compound	space group	theory	permittivity at 633 nm (ε1)	permittivity at 633 nm (ε2)
TaNb14Ir	Cmmm	r2SCAN	-7.6	25
Ti2RhAu	P4/mmm	r2SCAN	-3.7	19